Computed values

PBEsol run on TiCoNi2Al4 (Pm) finished: unit cell volume = 111.1 Å³, number of atoms in the cell = 8, volume per atom = 13.89 Å³
LDA run on Ga2InN3 (P-3m1) finished: cell volume V = 122.4 Å³, number of formula units Z = 2, volume per atom = 10.20 Å³
SG4 run on WSn (I4/mmm) finished: unit cell volume = 161.7 Å³, number of atoms in the cell = 8
SevenNet-0 (machine-learned potential) run on LaAuCu2 (R3m) finished: conventional cell volume (hexagonal axes) = 244.4 Å³, number of formula units Z = 3
PBEsol run on copper cobalt tin sulfide (Cu2CoSnS4) (Fmm2) finished: conventional cell volume (32 atoms) = 595.8 Å³
PBE run on CdZn2O3 (P3m1) finished: unit cell volume (Z = 1) = 82.94 Å³
PBEsol run on Cs3KAg2As2 (Pm) finished: unit cell volume = 270.2 Å³, number of formula units Z = 1, volume per atom = 33.77 Å³
r2SCAN run on MgAl (C2/m) finished: unit cell volume = 151.5 Å³, number of atoms in the cell = 8
PBE run on InGaN2 (P3m1) finished: unit cell volume = 55.62 Å³, number of formula units Z = 1
r²SCAN+U run on cobalt metavanadate (CoV2O6) (C2/m) finished: unit cell volume (36 atoms) = 919.4 Å³, volume per atom = 25.54 Å³
r²SCAN+U+rVV10 run on RbBiCoCl6 (C2) finished: conventional cell volume (18 atoms) = 552.6 Å³
PBEsol run on NaCr2O4 (Imma) (remark: not the ground state) finished: cell volume (Z = 4) = 300.5 Å³